Calculated properties

When Cs3NaPb4 (Cmcm, #63) is calculated with DFT (r2SCAN), the rms vibrational amplitude of Cs in the a direction at 298 K is 0.211 Å, the root-mean-square displacement of cesium atoms along b at 298 K is 0.210 Å, the Cs c-axis RMS displacement at 298 K is 0.211 Å, the rms vibrational amplitude of Na in the a direction at 298 K is 0.201 Å, the root-mean-square displacement of sodium atoms along b at 298 K is 0.215 Å and the Na c-axis RMS displacement at 298 K is 0.199 Å.
When WMoSe4 (P-6m2, #187) is calculated with r²SCAN+rVV10, the W c-axis RMS displacement at 298 K is 0.077 Å, the u_rms of W perpendicular to c at 298 K is 0.061 Å, the Mo c-axis RMS displacement at 298 K is 0.079 Å, the u_rms of Mo perpendicular to c at 298 K is 0.063 Å, the Se c-axis RMS displacement at 298 K is 0.082 Å and the u_rms of Se perpendicular to c at 298 K is 0.073 Å.
When SrGe2B2O8 (Pnma) is calculated with DFT (r2SCAN), the rms vibrational amplitude of Sr in the a direction at 298 K is 0.091 Å, the root-mean-square displacement of strontium atoms along b at 298 K is 0.080 Å, the Sr c-axis RMS displacement at 298 K is 0.079 Å, the rms vibrational amplitude of Ge in the a direction at 298 K is 0.068 Å, the root-mean-square displacement of germanium atoms along b at 298 K is 0.063 Å and the Ge c-axis RMS displacement at 298 K is 0.059 Å.
When La5Mo2O12 (P1, #1) is calculated with r²SCAN+U, the rms vibrational amplitude of La in the a direction at 298 K is 0.072 Å, the root-mean-square displacement of lanthanum atoms along b at 298 K is 0.069 Å, the La c-axis RMS displacement at 298 K is 0.071 Å, the rms vibrational amplitude of Mo in the a direction at 298 K is 0.072 Å, the root-mean-square displacement of molybdenum atoms along b at 298 K is 0.063 Å and the Mo c-axis RMS displacement at 298 K is 0.068 Å.
We ran DFT (r2SCAN) on CuNbTe2 (P21/m) and found that its rms vibrational amplitude of Cu in the a direction at 298 K is 0.112 Å, its root-mean-square displacement of copper atoms along b at 298 K is 0.098 Å, its Cu c-axis RMS displacement at 298 K is 0.100 Å, its rms vibrational amplitude of Nb in the a direction at 298 K is 0.074 Å, its root-mean-square displacement of niobium atoms along b at 298 K is 0.098 Å and its Nb c-axis RMS displacement at 298 K is 0.070 Å.
We ran DFT (r2SCAN) on CsBe4(BO3)3 (Pnma) and found that its rms vibrational amplitude of B in the a direction at 298 K is 0.071 Å, its root-mean-square displacement of boron atoms along b at 298 K is 0.068 Å, its B c-axis RMS displacement at 298 K is 0.077 Å, its rms vibrational amplitude of O in the a direction at 298 K is 0.080 Å, its root-mean-square displacement of oxygen atoms along b at 298 K is 0.073 Å and its O c-axis RMS displacement at 298 K is 0.094 Å.
When rorisite (CaClF) (P4/nmm) is calculated with DFT (r2SCAN), the Ca c-axis RMS displacement at 298 K is 0.108 Å, the u_rms of Ca perpendicular to c at 298 K is 0.089 Å, the Cl c-axis RMS displacement at 298 K is 0.107 Å, the u_rms of Cl perpendicular to c at 298 K is 0.107 Å, the F c-axis RMS displacement at 298 K is 0.107 Å and the u_rms of F perpendicular to c at 298 K is 0.093 Å.
We ran DFT (r2SCAN) on Sn3Ge (P-4m2, #115) and found that its Sn c-axis RMS displacement at 298 K is 0.108 Å, its u_rms of Sn perpendicular to c at 298 K is 0.111 Å, its Ge c-axis RMS displacement at 298 K is 0.110 Å and its u_rms of Ge perpendicular to c at 298 K is 0.108 Å.
We ran DFT (r2SCAN) on MgTi2O5 (Cmc21, #36) and found that its rms vibrational amplitude of O in the a direction at 298 K is 0.092 Å, its root-mean-square displacement of oxygen atoms along b at 298 K is 0.075 Å and its O c-axis RMS displacement at 298 K is 0.074 Å.
When α-SrAl2O4 is calculated with DFT (r2SCAN), the rms vibrational amplitude of O in the a direction at 298 K is 0.092 Å, the root-mean-square displacement of oxygen atoms along b at 298 K is 0.096 Å and the O c-axis RMS displacement at 298 K is 0.102 Å.
When Ca3GeO4Cl2 (Pnma, #62) is calculated with DFT (r2SCAN), the rms vibrational amplitude of O in the a direction at 298 K is 0.104 Å, the root-mean-square displacement of oxygen atoms along b at 298 K is 0.091 Å, the O c-axis RMS displacement at 298 K is 0.097 Å, the rms vibrational amplitude of Cl in the a direction at 298 K is 0.138 Å, the root-mean-square displacement of chlorine atoms along b at 298 K is 0.174 Å and the Cl c-axis RMS displacement at 298 K is 0.139 Å.
When Gd2SCl4 (C2/c, #15) is calculated with DFT (r2SCAN), the rms vibrational amplitude of Cl in the a direction at 298 K is 0.126 Å, the root-mean-square displacement of chlorine atoms along b at 298 K is 0.126 Å and the Cl c-axis RMS displacement at 298 K is 0.117 Å.
When stannite-type Cu2CdGeTe4 is calculated with r²SCAN+rVV10, the Te c-axis RMS displacement at 298 K is 0.110 Å and the u_rms of Te perpendicular to c at 298 K is 0.110 Å.
We ran DFT (r2SCAN) on Ba2Sc2O5 (Ima2, #46) and found that its rms vibrational amplitude of Ba in the a direction at 298 K is 0.076 Å, its root-mean-square displacement of barium atoms along b at 298 K is 0.085 Å, its Ba c-axis RMS displacement at 298 K is 0.089 Å, its rms vibrational amplitude of Sc in the a direction at 298 K is 0.082 Å, its root-mean-square displacement of scandium atoms along b at 298 K is 0.072 Å and its Sc c-axis RMS displacement at 298 K is 0.071 Å.
When SrAlGeF (P4/nmm, #129) is calculated with DFT (r2SCAN), the Sr c-axis RMS displacement at 298 K is 0.105 Å, the u_rms of Sr perpendicular to c at 298 K is 0.093 Å, the Al c-axis RMS displacement at 298 K is 0.109 Å, the u_rms of Al perpendicular to c at 298 K is 0.085 Å, the Ge c-axis RMS displacement at 298 K is 0.095 Å and the u_rms of Ge perpendicular to c at 298 K is 0.090 Å.
We ran DFT (r2SCAN) on LaIr2Ge2 (P4/nmm, #129) and found that its La c-axis RMS displacement at 298 K is 0.078 Å, its u_rms of La perpendicular to c at 298 K is 0.082 Å, its Ir c-axis RMS displacement at 298 K is 0.071 Å, its u_rms of Ir perpendicular to c at 298 K is 0.075 Å, its Ge c-axis RMS displacement at 298 K is 0.077 Å and its u_rms of Ge perpendicular to c at 298 K is 0.076 Å.